First-principles data

Crystal; Symmetry; System; Functional; Remark; Result
chalcopyrite BeGeAs₂; -; (101) surface plane; r2SCAN+rVV10; -; E_surf 1.12 J m⁻²
Ag1 P2 S6 Y1; P3̄1c, no. 163; -; r2SCAN+rVV10; -; "distance to the convex hull 3 meV per atom; crystal binding energy relative to isolated atoms 4.14 eV per atom; D_calc 3.34 g cm⁻³"
Al3 Hf2 Ni1; P6₃/mmc, no. 194; -; DFT (r2SCAN); -; average volume per atom 16.1 Å³ per atom
Bi5 Ca3; I4̄m2, no. 119; -; r2SCAN+rVV10; -; "reflectivity (450 nm) 64 %; reflectivity (550 nm) 67 %; reflectivity (633 nm) 67 %; reflectivity (650 nm) 67 %"
BaCeAgSeS2; Cmcm; -; r2SCAN+rVV10; -; "average Ag Bader charge 0.17 e; average Ba Bader charge 1.49 e; average Ce Bader charge 1.83 e; average Se Bader charge -1.08 e; average S Bader charge -1.21 e"
amorphous La33Ta29Ti20Ge18 oxide; -; -; r2SCAN+rVV10; a learned potential made the glass; "optical dielectric constant 4.17; static permittivity εs 20.4"
LiAgO; I4/mmm; -; hybrid DFT (HSE06); -; calculated smallest direct gap 3.03 eV
TaC(100) on top of AlSb(100); -; -; r2SCAN+rVV10 with HSE06 band edges; this method failed a lab check: a barrier's change between two metals on one substrate; "electron injection barrier 1.22 eV; hole injection barrier 0.336 eV"